Simulation summary

Task: estimate the r²SCAN result for Zn2GaAl8 in C2/m.
Answer: energy above hull 44 meV/atom, cohesive energy 3.09 eV/atom, states at Fermi level 0.35 per eV per atom, unenhanced Sommerfeld coefficient 9.1 mJ/(mol K²) and density 3.98 g/cm³

Q: What does r²SCAN give for ScCu6Zn6 in Immm?
A: The energy above hull is 12 meV/atom, the cohesive energy is 2.96 eV/atom, the states at Fermi level is 0.43 per eV per atom, the unenhanced Sommerfeld coefficient is 13.0 mJ/(mol K²) and the density is 7.75 g/cm³.